DFT results

Task: estimate the r2SCAN result for La2YGaC (P4/mmm).
Answer: CIE 1976 lightness 76, redness (a*) -1, CIE 1976 b* coordinate 3 and CIELAB chroma 3

Task: estimate the r2SCAN result for F5 Sb1 Sr1 (Pbcm).
Answer: conduction-band Fröhlich electron–phonon coupling constant 4.19, electron polaron stabilization energy 206 meV, polaron effective mass m*p (electron) 2.0 mₑ, hole Fröhlich parameter αh 9.23 and average LO phonon energy 46 meV

Task: estimate the r2SCAN result for zirconium digermanide (ZrGe2) (Cmcm).
Answer: electronic density of states near the Fermi level (within about 0.4 eV) 0.278 states/eV per atom

Task: estimate the r²SCAN+rVV10 result for SiTe2 (0001) deposited on AgInO2 (01-12).
Answer: minimum interfacial distance 3.05 angstrom and potential step due to the interface dipole -0.296 eV

Q: What does r²SCAN+rVV10 give for Cd1 Pu1 Rb2 S4 (P2/m)?
A: The energy above hull (E_hull) is 26 meV atom⁻¹, the cohesive energy is 3.82 eV/atom, the ρ_calc is 5.13 g/cc and the formation energy E_f calculated with spin–orbit coupling (SOC) is -1.458 eV/atom.

Task: estimate the r²SCAN+rVV10 result for Ag1 In1 S1 Te1 (Cc).
Answer: electron effective mass m* 0.11 mₑ

Q: What does PBEsol give for Be1 Li1 P1 (P4/nmm) (+0.75% uniaxial strain parallel to [001])?
A: The theoretical minimum vertical band gap is 1.522 eV.

Task: estimate the HSE06 result for CsMn2Br6 (C2/m).
Answer: theoretical E_gap 0.55 eV

Q: What does r²SCAN shifted to the HSE06 gap give for apatite-type Sr5(PO4)3Br?
A: The static index of refraction (electronic only) is 1.70, the ion-clamped dielectric constant is 2.88, the real part of the complex refractive index at 589 nm is 1.71, the optical birefringence (λ → ∞) is 0.011, the birefringence (λ = 589 nm) is 0.012 and the Abbe coefficient is 64.

Q: What does r2SCAN give for Ge6 Os7 Yb4 (Im-3m) (remark: metallic, and in good metals electrons carry most of the heat)?
A: The Pugh's ratio B/G is 1.86, the longitudinal sound velocity is 4.60 km/s, the transverse acoustic velocity is 2.58 km/s, the average acoustic velocity is 2.87 km/s, the Debye characteristic temperature is 334 K and the minimum lattice thermal conductivity is 0.83 W/m-K.

Task: estimate the r2SCAN result for a neutral aluminum vacancy in Al1 Ca1 Pt1 (Pnma) (Al-rich).
Answer: formation energy E_f 1.78 eV

Q: What does r²SCAN+U give for Np1 O6 Pa1 V1 (P-31c)?
A: The theoretical E_gap is 0.93 eV.

Task: estimate the r²SCAN+SOC result for As1 Ca1 N1 Sr2 (Imma) (remark: The undoped crystal's own electrons and holes change the coefficient by 10 μV/K or more up to 10¹⁸ per cm³ at 900 K, and the second set's often at heavier doping and lower temperature too. Those values hang on the gap, and on giving electrons and holes the same relaxation time. r2SCAN usually makes a gap too narrow. HSE06 gives these bands a gap of 1.09 eV).
Answer: equilibrium electron-hole pair density of the undoped crystal at 600 K 1.7e+16 per cm³ and equilibrium electron-hole pair density of the undoped crystal at 900 K 4.3e+17 per cm³

Q: What does r2SCAN give for Sn3 Ti2 (Cmce)?
A: The g(EF) is 0.39 per eV per atom.

Task: estimate the r²SCAN+U result for Fe1 Mg1 Mn1 O4 (P4_122).
Answer: valence-band hole effective mass within the ab plane 4.2 mₑ and hole effective mass along the c axis 3.1 mₑ

Task: estimate the HSE06+D3(BJ) result for C10H10Br6IN2P (C2/m).
Answer: theoretical E_gap 1.54 eV

Q: What does r²SCAN+SOC give for electrons in YGaTe3 (Ama2) (remark: The undoped crystal's own electrons and holes change the coefficient by 10 μV/K or more up to 10¹⁸ per cm³ at 600 K and up to 10¹⁹ at 900 K, and the second set's often at heavier doping and lower temperature too. Those values hang on the gap, and on giving electrons and holes the same relaxation time. r2SCAN usually makes a gap too narrow. HSE06 gives these bands a gap of 0.84 eV)?
A: The thermopower S with 1e+18 carriers/cm³ at 600 K is -432 μV/K, the thermopower S with 1e+19 carriers/cm³ at 600 K is -263 μV/K, the thermopower S with 1e+20 carriers/cm³ at 600 K is -122 μV/K and the thermopower S with 1e+21 carriers/cm³ at 600 K is -58 μV/K.

Task: estimate the r²SCAN+rVV10 with HSE06 band edges result for Re (0001) on LiB3O5 (100), coincidence cell 2 (remark: this method failed a lab check: a barrier's change between two metals on one substrate).
Answer: n-type Schottky barrier 3.81 eV and p-type Schottky barrier 4.61 eV

Q: What does r2SCAN give for Cu1 S2 Se2 V2 (F-43m)?
A: The bulk modulus B0 is 91 GPa.

Q: What does HSE06 give for Sr2SnF8 (C2/m)?
A: The theoretical E_gap is 6.85 eV.

Task: estimate the r²SCAN+rVV10 result for a neutral tellurium vacancy (site 1 of 6) in Bi2 Sb4 Se3 Te6 (P3m1) (vs. pure elements, 45 atoms/cell).
Answer: formation energy E_f 1.69 eV

Task: estimate the r²SCAN+rVV10 result for Y0.53Lu0.27Hf0.2O1.6 glass (remark: a learned potential made the glass).
Answer: κ_min (Cahill-Pohl, 300 K) 0.85 W/m-K, glass-limit thermal conductivity from Cahill's formula for T ≫ ΘD 0.94 W/m-K, longitudinal acoustic velocity 4.78 km/s and S-wave velocity 2.52 km/s

Q: What does r2SCAN give for Ca1 Fe1 O1 Se1 (Pnma) (calculated at 300 K)?
A: The frequency at 50% cumulative lattice thermal conductivity for 100 nm grains is 63 cm-1 and the frequency at 90% cumulative lattice thermal conductivity for 100 nm grains is 162 cm-1.

Task: estimate the r2SCAN result for B2 Co2 Y1 (Fddd).
Answer: λe-ph 0.399 and mean free path of electrons at room temperature 4.767 nm

Task: estimate the r2SCAN result for antiperovskite Sc3InN (Pm-3m).
Answer: interband ε2 at 0.5 eV 0.00, interband ε2 at 0.75 eV 0.00, interband ε2 at 1 eV 0.28, interband ε2 at 1.25 eV 9.5, interband ε2 at 1.5 eV 18 and interband ε2 at 2 eV 18

Task: estimate the HSE06 result for a (10-11)-oriented surface of rubidium magnesium chloride (RbMgCl3) (P6_3/mmc) (Cl (out of RbCl) termination above Mg, 2 Cl, Mg, RbCl3, Mg, 2 Cl, Mg, RbCl and RbCl3, from the bulk band edges).
Answer: E_vac − E_CBM 1.64 eV

Q: What does rev-vdW-DF2 give for a neutral niobium antisite on the titanium site (site 1 of 3) in Nb1 O8 Ti3 (Pmm2) (24 atoms/cell)?
A: The electronic density of states near the Fermi level (within about 0.4 eV) is 0.541 states/eV per atom.

Task: estimate the HSE06 result for a (010)-oriented surface of Al1 Mg1 O5 P1 (P2_1/c) (O termination above O and AlO, from the bulk band edges).
Answer: surface ionization energy 9.32 eV

Q: What does r2SCAN give for Al3 Hf1 Sc12 (P4/mmm)?
A: The electron count per formula unit in the interstitial region is 0.57.

Q: What does r²SCAN+rVV10 give for Ba2 F2 Se1 (Fddd)?
A: The mean net atomic charge of Ba from Bader analysis is 1.58 e, the mean net atomic charge of Se from Bader analysis is -1.44 e and the mean net atomic charge of F from Bader analysis is -0.86 e.

Q: What does PBEsol give for F1 K3 Se1 (Pm-3m)?
A: The V/N is 26.1 Å³ per atom.

Q: What does r²SCAN+rVV10 give for Cs3OsCl7 (P4/mbm)?
A: The average Bader volume of Cs is 38.0 Å^3, the average Bader volume of Os is 13.6 Å^3 and the average Bader volume of Cl is 31.3 Å^3.